crystal & space group & theory & result \\
\hline
calcium carbonate & Pnma, No. 62 & DFT (PBE) & unit-cell volume 257.2 Å³; number of formula units Z 4 \\
antiperovskite Ca$_3$SbN & - & r²SCAN+rVV10 & unit-cell volume (Z = 1) 112.6 Å³ \\
tolbachite (copper dichloride) & C2/m, No. 12 & r²SCAN+rVV10 & unit-cell volume (6 atoms) 127.2 Å³ \\
BiRuO$_4$ (bismuth ruthenium oxide) & P2$_1$/c, No. 14 & r2SCAN meta-GGA & unit-cell volume 302.6 Å³; number of formula units Z 4 \\
Cs$_3$La$_2$ScS$_6$ (cesium lanthanum scandium sulfide) & Cm, No. 8 & HSE06 hybrid DFT & unit-cell volume 731.2 Å³; number of atoms in the cell 24 \\
Mg$_5$Te$_4$Se & I$\bar{4}$m2, No. 119 & HSEsol & unit-cell volume (20 atoms) 630.0 Å³; volume per atom 31.50 Å³ \\
Pt-In-Al compound Pt$_5$In$_4$Al$_6$ & I4/mmm, No. 139 & r2SCAN meta-GGA & unit-cell volume 569.4 Å³; number of formula units Z 2; volume per atom 18.98 Å³ \\
La-Pt-Zn compound La$_4$Pt$_3$Zn & Pmm2, No. 25 & r2SCAN meta-GGA & unit-cell volume (8 atoms) 206.6 Å³ \\
Ta4WCr & P4/mmm & HSE06 hybrid DFT & unit-cell volume 99.41 Å³; number of atoms in the cell 6 \\
TaNi3 & Pm-3m & r2SCAN meta-GGA & unit-cell volume 48.62 Å³; number of formula units Z 1 \\
Ag2CuTaTe4 & P-42m & r2SCAN meta-GGA & unit-cell volume 247.1 Å³; number of formula units Z 1 \\
MgGa$_2$Se$_3$Te & C2, No. 5 & HSE06 hybrid DFT & unit-cell volume 766.9 Å³; number of formula units Z 4 \\